Compound; Space group; Functional; Remark; B/G; Longitudinal speed of sound [km s⁻¹]; Transverse acoustic velocity [km s⁻¹]; Mean sound speed [km s⁻¹]; Debye temperature (ΘD) [K]; κ_min [W/(m K)]
CsAlMo2O8; P-3m1; r²SCAN; -; 1.40; 4.43; 2.68; 2.96; 335; 0.79
BaMg5Si3; Cmcm; r²SCAN; -; 1.44; 5.94; 3.57; 3.95; 412; 0.90
Ni3TeO6; R3; r2SCAN+U; -; 2.10; 6.84; 3.69; 4.12; 561; 1.7
HfCoPtZn; F-43m; r²SCAN; metallic, and in good metals electrons carry most of the heat; 2.80; 4.35; 2.14; 2.40; 289; 0.79
Na5Co2S5; I4mm; r²SCAN; metallic, and in good metals electrons carry most of the heat; 2.16; 4.42; 2.37; 2.64; 287; 0.68
Cu2HgSnTe4; I-42m; r2SCAN+rVV10; -; 2.56; 3.44; 1.74; 1.95; 188; 0.40
PdCrF6; R-3; r2SCAN+U; -; 1.51; 4.50; 2.67; 2.96; 385; 1.0
Cs2BeCl4; Pnma; r2SCAN+rVV10; -; 1.86; 3.06; 1.71; 1.91; 183; 0.38
apatite-type NaSr3Y(PO4)3F; P-3; r²SCAN; -; 2.02; 5.81; 3.17; 3.54; 445; 1.2
MgSc2Hf3N6; C2/m; r²SCAN; metallic, and in good metals electrons carry most of the heat; 1.31; 7.21; 4.44; 4.89; 648; 1.8
BaSm2Te4; Pnma; r2SCAN+rVV10; -; 2.04; 3.33; 1.81; 2.02; 182; 0.35
ScMg3Pd4; P4/mmm; r²SCAN; metallic, and in good metals electrons carry most of the heat; 3.06; 4.71; 2.25; 2.53; 297; 0.80